formula	symmetry	case	method	largest ratio of power factor to scattering time at 300 K [×10¹⁰ W/(m K² s)]	largest ratio of power factor to scattering time at 600 K [×10¹⁰ W/(m K² s)]	largest ratio of power factor to scattering time at 900 K [×10¹⁰ W/(m K² s)]
triclinic CrSr2N3	P-1	p-type conduction	HSE06 with spin–orbit coupling	15	16	14
rhombohedral SmRbSe2	R-3m	conduction electrons	hybrid DFT (HSE06)	12	33	59